Simulation summary

DD-RSH-CAM gives a vacant Cu site (Va_Cu) in BaYCuSe₃ (Cmcm) (remark: further charges may be stable) an E(+1/-1) - E_VBM of 0.20 eV and an E_CBM - E(+1/-1) of 1.96 eV.
r2SCAN with HSE06 band edges predicts that a Cu atom occupying a Mg lattice site (Cu_Mg) in kieserite (MgSO₄·H₂O) has an E(+1/0) - E_VBM of 1.12 eV, an E_CBM - E(+1/0) of 6.55 eV, an E(0/-1) - E_VBM of 4.36 eV and an E_CBM - E(0/-1) of 3.31 eV.
r2SCAN with HSE06 band edges gives a N atom occupying a S lattice site (N_S) in KAg₅S₃ (P6̄2c) (site 6h at 0.45 0.22 0.25) an E(+1/0) - E_VBM of 0.04 eV, an E_CBM - E(+1/0) of 1.16 eV, an E(0/-1) - E_VBM of 0.96 eV and an E_CBM - E(0/-1) of 0.24 eV.
r2SCAN+rVV10 with HSE06 band edges gives a Se atom occupying a Cl lattice site (Se_Cl) in Cd₂AsCl₂ (P2₁/c) (site 4e at 0.42 0.2 0.92) an E(0/-1) - E_VBM of 0.03 eV and an E_CBM - E(0/-1) of 1.88 eV.
HSE06 gives interstitial Te in HgBeTe2 (I-42d) an E(+2/+1) - E_VBM of 0.27 eV, an E_CBM - E(+2/+1) of 1.64 eV, an E(+1/0) - E_VBM of 0.51 eV, an E_CBM - E(+1/0) of 1.40 eV, an E(0/-2) - E_VBM of 1.80 eV and an E_CBM - E(0/-2) of 0.10 eV.
HSE06 predicts that the complex formed by a Ba atom occupying a Hf lattice site and a Ti atom occupying a Hf lattice site (Ba_Hf–Ti_Hf) in monoclinic HfO₂ (P2₁/c) (remark: the host may rearrange around Ba_Hf–Ti_Hf(0)) has an E(0/-2) - E_VBM of 1.70 eV and an E_CBM - E(0/-2) of 3.99 eV.
r2SCAN with HSE06 band edges predicts that a Ni-on-Ca antisite (Ni_Ca) in Ca₄NiO₆ (R3̄c) (site 6a at 0 0 0.25) (remark: further charges may be stable) has an E(+2/+1) - E_VBM of 0.85 eV and an E_CBM - E(+2/+1) of 2.19 eV.
HSE06 gives a vanadium-on-Ca antisite in Ca₂V₂O₇ (C2/m) an E(+1/0) - E_VBM of 3.74 eV and an E_CBM - E(+1/0) of 1.04 eV.
HSE06 predicts that a F atom occupying a Se lattice site (F_Se) in chalcopyrite AgGaSe₂ (I4̄2d) has an E(+1/-1) - E_VBM of 1.26 eV and an E_CBM - E(+1/-1) of 0.17 eV.
r2SCAN with HSE06 band edges gives a vacant Ca site (Va_Ca) in Ca₃AlN₃ (P2₁/c) (site 4e at 0.35 0.72 0.8) an E(-1/-2) - E_VBM of 0.83 eV and an E_CBM - E(-1/-2) of 2.81 eV.
HSE06 gives a vacant Cd site (Va_Cd) in ordered Cd₀.₅Zn₀.₅Se (P4̄m2) (remark: further charges may be stable) an E(+2/0) - E_VBM of 0.39 eV, an E_CBM - E(+2/0) of 1.45 eV, an E(0/-2) - E_VBM of 0.70 eV and an E_CBM - E(0/-2) of 1.14 eV.
HSE06 gives a N atom occupying a S lattice site (N_S) in orthorhombic PdS₂ an E(0/-1) - E_VBM of 0.66 eV and an E_CBM - E(0/-1) of 0.20 eV.